Computed values

Compound	Space group	Method	Result
Sc4B2SbTe	P-6m2	r²SCAN	cell volume (Z = 1) 157.4 Å³
LuSF	P63/mmc	r²SCAN	unit cell volume 223.0 Å³; number of formula units Z 4
TmV17B36	Cmmm	r²SCAN	volume of the conventional unit cell (108 atoms) 858.6 Å³; volume per atom 7.950 Å³
Al35N36H3	P3m1	r²SCAN	unit cell volume 753.3 Å³; number of formula units Z 1
Ge3Te4	R-3m	r2SCAN+rVV10	cell volume V (hexagonal axes) 572.2 Å³; number of atoms in the cell 21
Ti16NbRu15	Fm-3m	r²SCAN	volume of the unit cell (128 atoms) 1862 Å³
Ga6Sn	P4/nbm	PBEsol	unit cell volume 270.9 Å³; number of atoms in the cell 14; volume per atom 19.35 Å³
GaPS2Se2	P1	r²SCAN	cell volume V 149.2 Å³; number of formula units Z 1; volume per atom 24.87 Å³
AgRhO2	R-3m	r²SCAN	conventional cell volume (hexagonal axes, Z = 3) 142.8 Å³
Bi2Ni5O12	C2/m	r2SCAN+rVV10	conventional cell volume 434.7 Å³; number of formula units Z 2; volume per atom 11.44 Å³
ordered Cs0.5Na0.5H	C2/c	r²SCAN	unit cell volume 786.9 Å³; number of atoms in the cell 32
ordered BaTe0.75Se0.25	Pm-3m	PBE+D4	volume of the unit cell (8 atoms) 327.5 Å³; volume per atom 40.94 Å³
Sc2Rh5ZnGe2	P4/mbm	r²SCAN	volume of the unit cell 308.8 Å³; number of formula units Z 2; volume per atom 15.44 Å³
LaNbS4	P-1	r2SCAN+rVV10	unit cell volume (60 atoms) 1291 Å³
As2Se2S	C2/m	r2SCAN+rVV10	volume of the unit cell 474.2 Å³; number of atoms in the cell 20
Zr3Co2Cu	Cmmm	SevenNet-l3i5 (machine-learned potential)	cell volume 197.4 Å³; number of formula units Z 2; volume per atom 16.45 Å³
Mg3NiRhO6	R-3c	PBE+U	volume of the conventional unit cell (hexagonal axes) 744.5 Å³; number of atoms in the cell 66
Cd2Zn3S5	R3m	Stillinger-Weber (force field)	cell volume (hexagonal axes, 30 atoms) 650.1 Å³
FeIr5	P4/mmm	r²SCAN	conventional cell volume (Z = 1) 83.22 Å³
ordered CsI0.75Cl0.25	Im-3m	PBEsol	cell volume V 692.0 Å³; number of atoms in the cell 16
PbTi3O7	P21/m	HSE06	conventional cell volume (22 atoms) 266.4 Å³
Cs3RbSe2	P-4m2	r²SCAN	cell volume V 291.6 Å³; number of formula units Z 1
YZrBi	I4/mmm	PET-OMAD-S (machine-learned potential)	cell volume 307.3 Å³; number of formula units Z 4
NaCl-type lithium iodide	-	PET-OMat-S (machine-learned potential)	unit cell volume (8 atoms) 217.8 Å³